DFT results

crystal & space group & theory & density of states within about 0.4 eV of the Fermi level [states/eV per atom] \\
\hline
ordered NbAs$_{0.125}$P$_{0.875}$ & Cmm2, no. 35 & PBEsol & 0.256 \\